DFT results

Compound & Method & Remark & Density of the dielectric [g/cm³] & ε$_{∞}$ of the gate dielectric \\
\hline
a-HfTiO$_{4}$/GaP interface & r²SCAN & a learned potential made the glass; this method failed its lab check & 6.182 & 4.397 \\
a-Al$_{0.5}$Ti$_{0.5}$O$_{1.07}$N$_{0.46}$/GaN interface & r²SCAN & a learned potential made the glass & 3.31 & 4.62 \\
a-Be$_{0.9}$Zr$_{0.1}$O$_{1.1}$/GaN interface & r²SCAN & a learned potential made the glass & 2.885 & 2.925 \\
a-La$_{0.7}$Al$_{0.3}$O$_{1.5}$/WS$_{2}$ monolayer interface & r²SCAN & a learned potential made the glass; this method failed its lab check & 5.406 & 3.782 \\
a-Ga$_{0.6}$In$_{0.4}$O$_{1.5}$/GaN interface & r²SCAN & a learned potential made the glass & 5.749 & 3.859 \\
a-Be$_{0.8}$Ti$_{0.2}$O$_{1.2}$/InGaAs$_{2}$ interface & r²SCAN & a learned potential made the glass; this method failed its lab check & 2.652 & 3.164 \\
amorphous Zr0.7Al0.3O1.35N0.34 on GaN & r²SCAN & a learned potential made the glass & 4.808 & 4.644 \\
a-Mg$_{0.6}$Hf$_{0.4}$O$_{0.85}$N$_{0.37}$/SiGe interface & r²SCAN & a learned potential made the glass; this method failed its lab check & 6.297 & 4.193 \\